Simulation summary

We ran r²SCAN+rVV10 on the (10-1) surface plane of YScTe3 (P2_1/m) (terminated by Te over Te and Sc, from the bulk band edges) and found that its surface ionization energy is 5.32 eV.